First-principles data

According to r2SCAN meta-GGA, Mg$_{14}$InAl [No. 123] has a field gradient Vzz (In) of 2.66 ×10²¹ V/m², a field gradient's asymmetry (In) of 0.00, a quadrupole coupling size (In) of 49.7 MHz, a highest NQR line (In) of 8.29 MHz, a field gradient Vzz (Al) of 0.43 ×10²¹ V/m² and a field gradient's asymmetry (Al) of 0.00.
At the r2SCAN with HSE06 band edges level, Al$_\text{Ge}$ in SrGa$_{2}$Ge$_{2}$O$_{8}$ [No. 14] (site 4e at 0.06 0.08 0.74) (remark: further charges may be stable) shows a zero phonon line (electron capture at charge 0) of 3.10 eV, a relaxation energy (electron capture at charge 0) of 1.27 eV, a mean phonon energy (electron capture at charge 0) of 60 meV, a lower bound on the Huang Rhys factor (electron capture at charge 0) of 21.2, a classical barrier to nonradiative capture (electron capture at charge 0) of 0.66 eV and an emission peak if radiative (electron capture at charge 0) of 1.83 eV.
At the r2SCAN+U level, Ba$_{2}$LaFe$_{2}$O$_{7}$ [No. 139] shows a mean Bader basin volume (Ba) of 22.7 Å³, a mean Bader basin volume (La) of 17.3 Å³, a mean Bader basin volume (Fe) of 7.0 Å³ and a mean Bader basin volume (O) of 12.5 Å³.
According to r2SCAN with HSE06 band edges, F$_\text{O}$ in neodymium(III) iodate [No. 14] (site 4e at 0.13 0.6 0.49, in equilibrium with the phases into which the crystal would decompose) (remark: further charges may be stable) has a formation energy with Fermi level in mid gap of 1.49 eV.
According to r2SCAN meta-GGA, Eu$_{2}$Cu(SO$_{4}$)$_{2}$(OH)$_{4}$ [No. 14] has a bulk modulus of 66 GPa.
According to r2SCAN+rVV10, SrGaAs [No. 62] has a bulk modulus of 47 GPa.
According to r2SCAN+rVV10, CuAlBr$_{3}$Cl [No. 1] has a mean Bader charge (Cu) of 0.57 e, a mean Bader charge (Al) of 2.38 e, a mean Bader charge (Br) of -0.72 e and a mean Bader charge (Cl) of -0.79 e.
According to r2SCAN meta-GGA, Pd$_{2}$AgGa [No. 123] has a bulk modulus of 145 GPa.
At the r2SCAN meta-GGA level, Ti6Mn5Pt [Immm] shows a nearest neighbours (Ti–Mn) of 2.53 Å and a nearest neighbours (Ti–Pt) of 2.67 Å.
According to DFT (PBEsol), WAgGa$_{2}$ [No. 123] has an energy of formation of 0.17 eV/atom.
At the r2SCAN meta-GGA level, TiNiAl [No. 189] shows a bulk modulus of 157 GPa.
At the r2SCAN meta-GGA level, BaRuN$_{3}$ [No. 63] shows a states at the Fermi level per eV per atom of its element (Ba 5d) of 0.14, a states at the Fermi level per eV per atom of its element (Ru 4d) of 0.62 and a states at the Fermi level per eV per atom of its element (N 2p) of 0.21.